Computed values

## ZnGa<sub>2</sub>SeS<sub>3</sub> (space group P1)
DFT-HSE06 results
theoretical smallest valence-to-conduction band separation at the same k-point: 3.16 eV
theoretical electronic band gap E<sub>g</sub> with SOC included: 3.13 eV

## PbHg<sub>2</sub>ZnF<sub>8</sub> (space group P2/m)
DFT-r2SCAN results
m<sub>h</sub>* (∥ a): 1.5 m_0
hole effective mass along the c axis: 32 m_0

## TiTcCoGe (space group F-43m)
r²SCAN with spin–orbit coupling results
valence-band split-off energy: 0.039 eV
spin splitting of the valence band: 0.00 meV
SOC-induced conduction-band spin splitting: 0.00 meV

## V2(OH)2BrCl (space group P3m1)
r²SCAN+U+rVV10 results
formation enthalpy: -1.47 eV atom⁻¹

## orthorhombic KO(110) on a tetragonal CuInSe<sub>2</sub>(110) substrate
r²SCAN+rVV10 with HSE06 band edges results
hole barrier from KO into CuInSe<sub>2</sub>: -0.183 eV
electron barrier from CuInSe<sub>2</sub> into KO: 3.31 eV

## NiIr (space group P4/mmm)
DFT-r2SCAN results
ε<sub>2</sub> at 3 eV excluding the intraband (Drude) term: 15
ε<sub>2</sub> at 5 eV excluding the intraband (Drude) term: 5.0

## K3Sb4O10(BO3) (space group P-1)
DFT-r2SCAN results
closest B–O contact distance: 1.37 angstrom
closest Sb–O contact distance: 1.94 angstrom
closest K–O contact distance: 2.57 angstrom

## Ta<sub>4</sub>Cr<sub>3</sub>Os (space group Pmmm), non-spin-polarized
DFT-r2SCAN results
formation enthalpy: -0.11 eV atom⁻¹

## tetragonal Ag2CuPTe4 (space group I-4, no. 82), n-type carriers
HSE06 with spin–orbit coupling results
Seebeck coefficient S at T = 900 K and doping concentration 1e+18 cm⁻³: 20 uV/K
Seebeck coefficient S at T = 900 K and doping concentration 1e+19 cm⁻³: -197 uV/K
Seebeck coefficient S at T = 900 K and doping concentration 1e+20 cm⁻³: -219 uV/K
Seebeck coefficient S at T = 900 K and doping concentration 1e+21 cm⁻³: -91 uV/K

## ZnMnS<sub>2</sub> (space group P3m1)
DFT-r2SCAN results
in-plane electron effective mass m*<sub>ab</sub>: 4.7 m_0
electron effective mass along c: 1.8 m_0

## K<sub>2</sub>VO<sub>2</sub>F<sub>3</sub> (space group Pnma)
DFT-r2SCAN results
electron DOS mass m<sub>de</sub>: 11 m_0
effective conduction band density of states (300 K): 9.6e+20 cm⁻³
spacing of the two lowest CBs: 0.00 eV
hole effective mass: 5.1 m_0
m<sub>h</sub>* (DOS): 7.5 m_0
N<sub>v</sub> at 300 K: 5.1e+20 cm⁻³

## Ge<sub>3</sub>As<sub>2</sub>Se<sub>6</sub> (space group R-3m), free holes
HSE06 with spin–orbit coupling results
Seebeck coefficient S at T = 300 K and doping concentration 1e+18 cm⁻³: 475 uV/K
Seebeck coefficient S at T = 300 K and doping concentration 1e+19 cm⁻³: 276 uV/K
Seebeck coefficient S at T = 300 K and doping concentration 1e+20 cm⁻³: 71 uV/K

## Sr2Zn4SnGe3 (space group P-4m2)
DFT-r2SCAN results
colour parameter L*: 76
CIELAB a*: -1
b* value: -5
metric chroma C*<sub>ab</sub>: 5

## CuAu<sub>2</sub> (space group I4/mmm)
DFT-r2SCAN results
plasma frequency: 8.38 eV
r.m.s. Fermi speed: 12.1 ×10⁵ m/s
ρ·λ: 8.74 ×10⁻¹⁶ Ω m²
ω<sub>p</sub>,min: 8.23 eV
maximum plasma frequency: 8.45 eV
ρ × λ (best axis): 8.49 ×10⁻¹⁶ Ω m²

## NiTaO<sub>4</sub> (space group I4<sub>1</sub>md)
r²SCAN+U and HSE06 results
ν of the strongest IR band: 405 cm-1
intensity of the strongest IR band: 1780 km/mol
total integrated IR intensity: 6533 km/mol
max. polar LO freq.: 773 cm-1

## tin arsenide (space group C2/m)
r²SCAN+D3(BJ) results
formation enthalpy: -0.08 eV atom⁻¹